Simulation summary

SnBrCl in Pnma
functional: r2SCAN+rVV10
modulus of rigidity (G): 11 GPa
E-modulus: 28 GPa

CaLa4Te5 in No. 139
functional: r2SCAN+rVV10
modulus of rigidity (G): 25.5 GPa
E-modulus: 66.5 GPa
Poisson's ratio: 0.30
ρ_calc: 6.13 g cm⁻³
K: 56.6 GPa
universal anisotropy: 3.9

WIr2Pt4 in No. 12
functional: r2SCAN
modulus of rigidity (G): 132 GPa
E-modulus: 347 GPa
Poisson's ratio: 0.31
ρ_calc: 21.3 g cm⁻³
K: 305 GPa
universal anisotropy: 0.28

Ti3Nb2Mo in No. 11
functional: r2SCAN
modulus of rigidity (G): 46 GPa
E-modulus: 126 GPa

SrMg4Ir in Pmma
functional: r2SCAN
modulus of rigidity (G): 24.1 GPa
E-modulus: 60.4 GPa
Poisson's ratio: 0.25
ρ_calc: 4.27 g cm⁻³
K: 40.0 GPa
universal anisotropy: 0.43

La2InBi in No. 63
functional: r2SCAN+rVV10
modulus of rigidity (G): 26.2 GPa
E-modulus: 67.0 GPa
Poisson's ratio: 0.28
ρ_calc: 7.14 g cm⁻³
K: 50.0 GPa
universal anisotropy: 1.2

CaBiO3 in P21/c
functional: r2SCAN+rVV10
modulus of rigidity (G): 56 GPa
E-modulus: 147 GPa

BaNd2CuO5 in No. 62
functional: r2SCAN+U
modulus of rigidity (G): 59 GPa
E-modulus: 151 GPa

MgGa2Se2S2 in No. 5
functional: r2SCAN
modulus of rigidity (G): 23 GPa
E-modulus: 57 GPa

NiTi6N4 in Cmcm
functional: r2SCAN
modulus of rigidity (G): 140 GPa
E-modulus: 352 GPa
Poisson's ratio: 0.25
ρ_calc: 5.55 g cm⁻³
K: 237 GPa
universal anisotropy: 0.07

YHf2Ir3 in No. 123
functional: r2SCAN
modulus of rigidity (G): 34.6 GPa
E-modulus: 97.3 GPa
Poisson's ratio: 0.41
ρ_calc: 15.4 g cm⁻³
K: 174 GPa
universal anisotropy: 5.8

K3TiCl6 in P21/c
functional: r2SCAN+U+rVV10
modulus of rigidity (G): 10.5 GPa
E-modulus: 27.2 GPa
Poisson's ratio: 0.30
ρ_calc: 2.36 g cm⁻³
K: 22.3 GPa
universal anisotropy: 0.20